Computed values

compound, space group, theory, result
monoclinic Ti2Ni3As4, "Pm, #6", r²SCAN+rVV10, volume of the conventional unit cell (18 atoms) 260.5 Å³; volume per atom 14.47 Å³
Cs2PdCl6, Fm-3m, AM05, volume of the conventional unit cell (Z = 4) 1048 Å³; volume per atom 29.10 Å³
tetragonal Mg2VF6, "P42/mnm, #136", r²SCAN+U, volume of the conventional unit cell (Z = 2) 205.2 Å³; volume per atom 11.40 Å³
monoclinic BiTaSe4, "Cm, #8", SCAN, volume of the conventional unit cell 328.5 Å³; number of formula units Z 2